Compound  Symmetry  Theory  Result
orthorhombic Li2BaP4 (lithium barium phosphide)  Fddd, No. 70  r2SCAN  modulus of rigidity (G) 21.1 GPa; elastic modulus (E) 54.7 GPa; Poisson coefficient 0.30; mass density 3.18 g/cm3; bulk modulus −V(∂P/∂V) 43.4 GPa; universal elastic anisotropy index 1.5
rhombohedral Ni-Ir-Pt compound NiIrPt2  R3m, No. 160  r2SCAN  modulus of rigidity (G) 107 GPa; elastic modulus (E) 283 GPa; Poisson coefficient 0.32; mass density 18.9 g/cm3; bulk modulus −V(∂P/∂V) 264 GPa; universal elastic anisotropy index 0.48
monoclinic Sr-In-Ga compound Sr2InGa2  C2/m, No. 12  r2SCAN  modulus of rigidity (G) 26.6 GPa; elastic modulus (E) 65.1 GPa; Poisson coefficient 0.22; mass density 5.04 g/cm3; bulk modulus −V(∂P/∂V) 39.2 GPa; universal elastic anisotropy index 0.32
monoclinic Na4RuIr3Ge4 (sodium ruthenium iridium germanide)  Pm, No. 6  r2SCAN  modulus of rigidity (G) 39 GPa; elastic modulus (E) 105 GPa
monoclinic W4FeB4 (tungsten iron boride)  C2/m, No. 12  PBEsol  modulus of rigidity (G) 206 GPa; elastic modulus (E) 520 GPa
tetragonal Nb-Zn-Ga compound NbZnGa2  I-4m2, No. 119  r2SCAN  modulus of rigidity (G) 85.7 GPa; elastic modulus (E) 212 GPa; Poisson coefficient 0.23; mass density 7.92 g/cm3; bulk modulus −V(∂P/∂V) 132 GPa; universal elastic anisotropy index 1.2
CuHg2BS4  I-4  r2SCAN+D4  modulus of rigidity (G) 30 GPa; elastic modulus (E) 79 GPa
LaYAg2Sn2  P3m1  r2SCAN  modulus of rigidity (G) 41.7 GPa; elastic modulus (E) 105 GPa; Poisson coefficient 0.26; mass density 7.45 g/cm3; bulk modulus −V(∂P/∂V) 70.0 GPa; universal elastic anisotropy index 0.20